First-principles data

DFT-r2SCAN predicts that Nb2AlC (R-3m, No. 166) ((0001) biaxial strain, ε∥ = +3%, ε⊥ = 0) has a lowest optical phonon at the zone centre (negative if imaginary) of 153.6 cm⁻¹.
DFT-r2SCAN gives MgFe2B6 (Immm, No. 71) a log moment slope with log volume of 2.32 and a hydrostatic bulk modulus of 199 GPa.
DFT-r2SCAN gives the (01-15) surface of Al2Ti4N3 (P-3m1) a work function of 3.56 eV.
r2SCAN shifted to the HSE06 gap gives TaTeO5 (P1) an onset of direct absorption at 1 per μm of 3.48 eV, a calculated onset above band gap of 0.01 eV, an onset of direct absorption at 10 per μm of 3.70 eV, a direct absorption at 589 nm of 0.00 per μm and an efficiency of an ideal solar cell 0.5 μm thick by direct absorption of 1.4 %.
r2SCAN+rVV10 and r2SCAN gives Ge2OF4 (Cc, No. 9) a strongest Raman line of 60 cm-1, a strongest Raman line percent of area of 13, a strongest Raman line efficiency of 46 ×10⁻⁹ per cm per sr, a total Raman efficiency of 340 ×10⁻⁹ per cm per sr and a mean electronic permittivity of 2.40.
DFT-r2SCAN predicts that Ta4CN (C2/m, No. 12) has a states at the Fermi level per eV per atom of its element (Ta 5d) of 0.52, a states at the Fermi level per eV per atom of its element (C 2p) of 0.060 and a states at the Fermi level per eV per atom of its element (N 2p) of 0.069.
HSE06+SOC gives holes in dolomite-type SrSn(BO3)2 (R-3) a Seebeck coefficient at 600 K (doping 1e+18 per cm³) of 828 μV/K, a Seebeck coefficient at 600 K (doping 1e+19 per cm³) of 629 μV/K, a Seebeck coefficient at 600 K (doping 1e+20 per cm³) of 431 μV/K and a Seebeck coefficient at 600 K (doping 1e+21 per cm³) of 236 μV/K.
r2SCAN+rVV10 predicts that Ba2GeBi5 (I4mm, No. 107) has a volume of 35.1 Å³ per atom.